{"formula": "monoclinic Y₂Mg₇S₁₀", "sg": "Cm", "xc": "hybrid DFT (HSE06)", "theoretical minimum direct energy gap [eV]": 3.09, "mass per unit volume [g/cm^3]": 2.95, "energy above the lowest-energy combination of other phases [meV per atom]": 32}
{"formula": "hexagonal LiSrH₃", "sg": "P6₃/mmc", "xc": "DFT (r2SCAN)", "average volume per atom [Å3/atom]": 11.0}
{"formula": "orthorhombic TiTaGe₂", "sg": "Pmmm", "xc": "DFT (r2SCAN)", "lowest zone-center optical phonon frequency (negative if imaginary) [cm⁻¹]": 81.93}
{"formula": "monoclinic InGaSb₂N₄", "sg": "Pm", "xc": "MACE-MPA-0 (machine-learned potential)", "G_VRH [GPa]": 19.26, "Hill-averaged Young's modulus [GPa]": 50.65, "Hill-averaged Poisson ratio": 0.315, "longitudinal wave velocity of the polycrystalline aggregate [km s⁻¹]": 3.534, "isotropic aggregate V_S [km s⁻¹]": 1.837, "θ_D from elastic constants [K]": 235.3}
{"formula": "rhombohedral ErAl₃(BO₃)₄", "sg": "R32", "xc": "r2SCAN0", "remark": "4f levels left out", "theoretical energy band gap [eV]": 8.82}
{"formula": "cubic Hf₃TiC₃N", "sg": "Pm-3m", "xc": "DFT (r2SCAN)", "E_form [eV per atom]": -1.30}
{"formula": "tetragonal KNiPS₄", "sg": "I4/mcm", "xc": "DFT (r2SCAN)", "average volume per atom [Å3/atom]": 26.2}
{"formula": "hexagonal CePdIn", "sg": "P-62m", "xc": "DFT-PBE", "mass per unit volume [g/cm^3]": 8.59, "energy above the lowest-energy combination of other phases [meV per atom]": -53, "cohesive energy (E_coh) [eV per atom]": 4.19, "Fermi-level density of states [per eV per atom]": 1.90, "observed": "density 8.605 g/cm³ (Fe2P type)"}
{"formula": "CaICl", "sg": "P213", "xc": "DFT (r2SCAN)", "energy above the lowest-energy combination of other phases [meV per atom]": 34}
{"formula": "TaNbN2", "sg": "Imm2", "case": "(100) surface, 4.4 Å film", "xc": "DFT-PBE", "remark": "doubtful: it includes the strain energy of another functional's geometry", "surface energy γ [J m⁻²]": 3.19}
{"formula": "zincblende GaP", "case": "(001) plane strained biaxially by -2.25%", "xc": "DFT-PBEsol", "mass per unit volume [g/cm^3]": 4.275, "mean nearest-neighbour (NN) spacing [Å]": 2.334, "min. Ga–1NN distance [Å]": 2.334, "longest Ga bond length in the first coordination shell [Å]": 2.334, "(001) out-of-plane strain [%]": 1.984, "observed": "unstrained GaP (cubic -43m, F-43m): density 4130 kg/m³"}
{"formula": "NaZn3", "sg": "Pm-3m", "xc": "DFT (r2SCAN)", "lowest zone-center optical phonon frequency (negative if imaginary) [cm⁻¹]": 64.66}
{"formula": "K2UO4", "sg": "I4/mmm", "case": "(001) surface", "xc": "band alignment in G0W0 (on r2SCAN's bands)", "surface G₀W₀ ionisation potential (IP) [eV]": 5.30, "E_vac − E_CBM (G_0W_0) [eV]": 0.30}
{"formula": "orthorhombic WOF₄", "sg": "Pca2₁", "xc": "DFT (r2SCAN)", "mass per unit volume [g/cm^3]": 4.57, "energy above the lowest-energy combination of other phases [meV per atom]": 33, "cohesive energy (E_coh) [eV per atom]": 5.15, "observed": "WOF4 (monoclinic, C2/m): density 5.07 g/cm³"}
{"formula": "cubic LuIrH₃", "sg": "Pm-3m", "xc": "DFT-PBE", "net magnetization [μB per atom]": 0.00}
{"formula": "tetragonal ordered AlSb₀.₅As₀.₅", "sg": "P-4m2", "xc": "PET-OMAD-S (machine-learned potential)", "isotropic aggregate V_S [km s⁻¹]": 2.844, "θ_D from elastic constants [K]": 318.2}